- scandium titanium arsenide (ScTiAs2) [R-3m, rhombohedral]: r²SCAN density 5.36 g/cm3, formation energy ΔEcp relative to the most competing phases 52 meV per atom, cohesive energy 4.89 eV atom⁻¹, DOS at EF 0.48 per eV per atom
- yttrium niobium nitride (YNb4N5) [R-3m, rhombohedral]: PBE enthalpy of formation -1.20 eV atom⁻¹
- InAl6, (100) film, about 14 Å thick ({221} on the underlying cubic axes), with Ga for the outermost Al: PBEsol workfunction 4.15 eV
- iron nickel germanide (FeNiGe) [P63/mmc, hexagonal]: r²SCAN enthalpy of formation -0.13 eV atom⁻¹
- Heusler AlHfRu2: PBEsol with the coupling to phonons γ 11.84 mJ/(mol K²)
- YLaC2I2 [Cm, monoclinic], nanosheet, 1 layer: PBE+D3(BJ) cleavage energy Ecl 0.26 J m⁻²
- SrHgTi2O6 [R3]: r²SCAN mean atomic volume 11.7 Å³ per atom
- half-Heusler CoNbSb [F-43m, cubic]: PBEsol enthalpy of formation -0.26 eV atom⁻¹